{"compound": "Ti2MoZr6N3", "space_group": "C2/m, No. 12", "method": "PBEsol", "min. optical phonon freq. at Γ (imag. as negative) [cm⁻¹]": 79.04}
{"compound": "In3Al2P2Bi3", "space_group": "R3m, No. 160", "method": "PBEsol", "min. optical phonon freq. at Γ (imag. as negative) [cm⁻¹]": 18.11}
{"compound": "PtIr2Si4", "space_group": "R-3m, No. 166", "system": "at 3 GPa", "method": "HSE06", "min. optical phonon freq. at Γ (imag. as negative) [cm⁻¹]": 60.75}
{"compound": "AgAsF4", "space_group": "P4/mmm, No. 123", "method": "SevenNet-l3i5 (machine-learned potential)", "min. optical phonon freq. at Γ (imag. as negative) [cm⁻¹]": -292.3}
{"compound": "Ag2ZnSnS4", "space_group": "I-4, No. 82", "method": "r²SCAN+D3(BJ)-ATM", "min. optical phonon freq. at Γ (imag. as negative) [cm⁻¹]": 29.77}
{"compound": "BeCu2BrCl3", "space_group": "Cm, No. 8", "system": "-2.4% (010) biaxial strain", "method": "PET-OMat-S (machine-learned potential)", "min. optical phonon freq. at Γ (imag. as negative) [cm⁻¹]": 49.55}
{"compound": "Co2PtPdSi2", "space_group": "P4mm", "method": "PET-OMat-S (machine-learned potential)", "min. optical phonon freq. at Γ (imag. as negative) [cm⁻¹]": 94.63}
{"compound": "NiSi2", "space_group": "Fm-3m", "system": "+1% uniaxial strain along [110]", "method": "MACE-MPA-0 (machine-learned potential)", "min. optical phonon freq. at Γ (imag. as negative) [cm⁻¹]": 257.5}
{"compound": "BaSe3", "space_group": "C2/m, No. 12", "method": "rev-vdW-DF2", "min. optical phonon freq. at Γ (imag. as negative) [cm⁻¹]": -149.0}
{"compound": "Nb2RuMo", "space_group": "Pmmm, No. 47", "method": "LDA", "min. optical phonon freq. at Γ (imag. as negative) [cm⁻¹]": 107.7}
{"compound": "Nb4Rh4Sn3Sb", "space_group": "P-43m, No. 215", "system": "+1% (111) biaxial strain, out-of-plane dimension fixed", "method": "PBEsol", "min. optical phonon freq. at Γ (imag. as negative) [cm⁻¹]": 73.07}
{"compound": "HfPtNiSi2", "space_group": "I-4m2, No. 119", "method": "HSE06", "min. optical phonon freq. at Γ (imag. as negative) [cm⁻¹]": 19.04}
{"compound": "SrMgS2O8", "space_group": "R-3, No. 148", "method": "r²SCAN+D4", "min. optical phonon freq. at Γ (imag. as negative) [cm⁻¹]": 108.7, "mean electronic dielectric constant ε∞": 2.647, "static refractive index n(0) averaged over directions": 1.627, "extraordinary minus ordinary refractive index": -0.025}
{"compound": "RuPd5", "space_group": "C2/m, No. 12", "method": "MACE-MPA-0 (machine-learned potential)", "min. optical phonon freq. at Γ (imag. as negative) [cm⁻¹]": 91.04}
{"compound": "SrSnTeO6", "space_group": "P312, No. 149", "method": "r²SCAN", "min. optical phonon freq. at Γ (imag. as negative) [cm⁻¹]": 127.5, "mean electronic dielectric constant ε∞": 3.228, "static refractive index n(0) averaged over directions": 1.797, "extraordinary minus ordinary refractive index": -0.163}
{"compound": "InGa3P4", "space_group": "Pm, No. 6", "system": "at 6 GPa", "method": "r²SCAN", "min. optical phonon freq. at Γ (imag. as negative) [cm⁻¹]": 52.93}